DFT results

Task: estimate the SevenNet-l3i5 (machine-learned potential) result for La3ZnAl3Si2 (P-62m, #189).
Answer: C44 37.29 GPa, ν_H 0.356, v_L (polycrystal) 4.296 km/s, isotropic aggregate V_S 2.032 km/s and Θ_D (elastic) 241.4 K

Q: What does vdW-DF3-opt2 give for W3Zn2CdAl6 (Fmmm)?
A: The mean atomic volume is 15.2 Å3/atom.

Q: What does HSE06 give for a (001) slab of Ba2P7Br (P21/m, #11) (top layer P, then P and Ba, from the bulk band edges)?
A: The surface ionization potential (IP) is 4.85 eV.

Task: estimate the r2SCAN result for Ba3In2Al2 (C2/m, #12).
Answer: average atomic basin volume of barium from Bader analysis 33.0 Å^3, average atomic basin volume of indium from Bader analysis 47.5 Å^3 and average atomic basin volume of aluminum from Bader analysis 31.4 Å^3

Task: estimate the PBEsol result for Al5C3N (P63mc).
Answer: lowest ω_opt(Γ) (< 0 if imaginary) 80.51 cm-1, average high-frequency dielectric constant 7.266 and polarization-averaged long-wavelength refractive index 2.696

Task: estimate the r2SCAN result for CsY(CO3)2 (C2/c, #15).
Answer: Cs 5p PDOS per atom integrated over occupied states 6.0, cesium 5p band centre (filled states only, valence band top at zero) -6.04 eV, Y 4d PDOS per atom integrated over occupied states 1.1, yttrium 4d band centre (filled states only, valence band top at zero) -3.93 eV, C 2p PDOS per atom integrated over occupied states 1.4 and carbon 2p band centre (filled states only, valence band top at zero) -5.92 eV

Task: estimate the r2SCAN result for YAg3S3 (R-3, #148).
Answer: ΔE_hull 31 meV/atom, cohesive energy per atom 4.00 eV/atom and mass density 5.62 g/cm3

Task: estimate the r2SCAN result for HfRh8 (I4/mmm, #139).
Answer: bare Drude plasma energy 4.65 eV, lowest principal unscreened plasma frequency 4.35 eV, lowest plasmon frequency 9.96 eV, negative of the ratio of the real to the imaginary part of the permittivity at 633 nm 0.83, solar absorptance of an opaque sample 24 % and luminous transmittance of a 10 nm thick film 16 %

Q: What does HSE06 with r2SCAN's spin-orbit shift give for the WTeS/HfS2 vdW heterojunction?
A: The theoretical bandgap of HfS2 is 2.01 eV and the theoretical bandgap of WTeS is 1.65 eV.

Q: What does r2SCAN give for La3Pd2CuIn3 (P-62m, #189)?
A: The La 5d PDOS per atom integrated over occupied states is 2.1, the occupied La 5d band centre relative to E_F is -2.16 eV, the La 4f PDOS per atom integrated over occupied states is 0.2, the occupied La 4f band centre relative to E_F is -1.63 eV, the Pd 4d PDOS per atom integrated over occupied states is 9.2 and the occupied Pd 4d band centre relative to E_F is -3.24 eV.

Q: What does r2SCAN give for Sc4RhAgAu2 (R-3m, #166)?
A: The lightness (L*) is 67, the a* coordinate in CIELAB color space is 14, the b* value is 8 and the C* (CIELAB color) is 16.

Task: estimate the r2SCAN result for BaTe4O9 (C2/c, #15).
Answer: band gap pressure coefficient -38.7 meV/GPa, theoretical derivative of the band gap with respect to ln V 1.25 eV, theoretical change in the smallest direct energy gap per unit volumetric strain 0.91 eV and incompressibility K 32.2 GPa

Q: What does r2SCAN+rVV10 give for Rb4TeSe (P4/mmm)?
A: The energy spacing of the two uppermost valence bands is 0.00 eV.

Q: What does Boltzmann equation in r2SCAN give for Sr2VN3 (C2/c, #15)?
A: The proportion of κ_L due to wave-like phonon tunnelling at 300 K (Boltzmann equation, r2SCAN) is 23.36 %, the κ_L,max/κ_L,min at 300 K (r2SCAN, BTE) is 1.49, the minimum over directions of the lattice thermal conductivity κ_l at 300 K from r2SCAN Boltzmann transport is 1.47 W/(m·K), the r2SCAN BTE mode-averaged phonon linewidth normalized by frequency at 300 K is 3.40 % and the avg. lattice thermal conductivity (LTC) at 300 K with the r2SCAN meta-GGA is 1.73 W/(m·K).

Task: estimate the r2SCAN result for BaCo2Ge (P63/mmc, #194) (remark: doubtful).
Answer: atomic orbital magnetic moment (most magnetic element) 0.057 μ_B

Q: What does r2SCAN give for BaRh4B4 (P42/n, #86)?
A: The intensity reflection coefficient at 450 nm is 46 %, the intensity reflection coefficient at 550 nm is 48 %, the intensity reflection coefficient at 633 nm is 50 % and the intensity reflection coefficient at 650 nm is 49 %.